{"compound": "YAgSn2", "space_group": "#123", "method": "r2SCAN", "unit cell volume [Å³]": 93.92, "number of formula units Z": 1, "volume per atom [Å³]": 23.48}
{"compound": "S", "space_group": "Pm-3m", "method": "PBEsol", "unit cell volume [Å³]": 16.35, "number of atoms in the cell": 1}
{"compound": "Lu2Ni8Be9", "space_group": "#166", "method": "r2SCAN", "unit cell volume (hexagonal axes) [Å³]": 601.9, "number of formula units Z": 3, "volume per atom [Å³]": 10.56}
{"compound": "HfTiV2O8", "space_group": "#3", "method": "PBE", "unit cell volume [Å³]": 143.7, "number of formula units Z": 1, "volume per atom [Å³]": 11.97}
{"compound": "MoReS3Se", "space_group": "#10", "method": "r²SCAN+D3(BJ)", "unit cell volume [Å³]": 220.4, "number of atoms in the cell": 12, "volume per atom [Å³]": 18.36}
{"compound": "LiTl2YCl6", "space_group": "#225", "method": "r²SCAN+rVV10", "unit cell volume (40 atoms) [Å³]": 1049}
{"compound": "Zn2Sn2As3P", "space_group": "C2", "method": "PBEsol", "unit cell volume [Å³]": 388.5, "number of formula units Z": 2, "volume per atom [Å³]": 24.28}
{"compound": "Mn3VCr3Ru", "space_group": "#47", "method": "SevenNet-l3i5 (machine-learned potential)", "unit cell volume [Å³]": 96.65, "number of formula units Z": 1}
{"compound": "TlGeI2Cl", "space_group": "#8", "method": "r²SCAN+rVV10", "unit cell volume [Å³]": 366.9, "number of atoms in the cell": 10}
{"compound": "Ga3P2Sb", "space_group": "#44", "method": "PBEsol", "unit cell volume (Z = 2) [Å³]": 270.8}
{"compound": "Nb2VAlB8", "space_group": "#191", "method": "r2SCAN", "unit cell volume [Å³]": 104.4, "number of atoms in the cell": 12}
{"compound": "GeBi2SeTe3", "space_group": "#160", "method": "BEEF-vdW", "unit cell volume (hexagonal axes) [Å³]": 705.0, "number of formula units Z": 3}
{"compound": "Nb6VZn", "space_group": "#139", "method": "HSEsol", "unit cell volume [Å³]": 264.5, "number of atoms in the cell": 16}
{"compound": "Cd2PbO4", "space_group": "#139", "method": "SevenNet-l3i5 (machine-learned potential)", "unit cell volume (Z = 2) [Å³]": 215.8}
{"compound": "cadmoselite (CdSe)", "method": "PBEsol", "unit cell volume (Z = 2) [Å³]": 113.0}
{"compound": "MoOS", "space_group": "#129", "method": "PBE+D3(BJ)", "unit cell volume [Å³]": 80.80, "number of atoms in the cell": 6}
{"compound": "Rb2LiNF6", "space_group": "#225", "method": "PBEsol", "unit cell volume [Å³]": 515.1, "number of atoms in the cell": 40}
{"compound": "CuAlW2O8", "space_group": "#164", "method": "MACE-MPA-0 (machine-learned potential)", "unit cell volume (Z = 1) [Å³]": 167.0}
{"compound": "Ti2Ta5", "space_group": "#139", "method": "MACE-MPA-0 (machine-learned potential)", "unit cell volume (14 atoms) [Å³]": 249.7}
{"compound": "Sn3Ge5", "space_group": "#25", "method": "HSE06", "unit cell volume [Å³]": 218.2, "number of formula units Z": 1, "volume per atom [Å³]": 27.27}
{"compound": "NaMgF3", "space_group": "Cmcm", "method": "PET-MAD-S 1.6 (machine-learned potential)", "unit cell volume [Å³]": 217.2, "number of formula units Z": 4}
{"compound": "LiCuTi4S8", "space_group": "F-43m", "method": "PBEsol", "unit cell volume [Å³]": 979.8, "number of atoms in the cell": 56}
{"compound": "ordered In0.25Ga0.75P0.5As0.5", "space_group": "#160", "method": "LDA", "unit cell volume (hexagonal axes, 24 atoms) [Å³]": 533.2, "volume per atom [Å³]": 22.22}
{"compound": "K2CuIrCl6", "space_group": "#148", "method": "rev-vdW-DF2", "unit cell volume (hexagonal axes) [Å³]": 673.5, "number of atoms in the cell": 30, "volume per atom [Å³]": 22.45}